Q: What does HSE06@PBE give for a 2D form of 3R-MoS2 (#160) (2-layer) (remark: doubtful)?
A: The surface electron affinity is 3.89 eV.
In the lab, MoS2 (P63/mmc) shows a surface electron affinity of 4 eV.

Task: estimate the PBEsol result for alpha-La.
Answer: elastic Debye temperature 171.6 K
As measured, La (P63/mmc) has a Debye temperature of 140 K (hexagonal).

Task: estimate the r²SCAN result for rhombohedral Re3IrSi4 (#146).
Answer: formation energy -0.37 eV per atom

Task: estimate the r²SCAN result for cubic ThRhSb (#216).
Answer: computed band gap 0.91 eV

Q: What does time-dependent LDA give for orthorhombic MgCl2 (#62)?
A: The main peak of electron energy loss by TDDFT is 19.7 eV.

Q: What does r²SCAN give for MgRhF6 (R-3)?
A: The largest atomic moment is 0.58 μB, the magnetisation is 0.12 T and the lead of parallel spins over the best other order is 0.0 meV per magnetic atom.

Q: What does HSE06 give for cubic SrF2 (#225)?
A: The computed band gap is 8.96 eV.

Q: What does r²SCAN+rVV10 give for tetragonal Ag2SrO2 (#141)?
A: The shear modulus is 25 GPa and the Young's modulus is 69 GPa.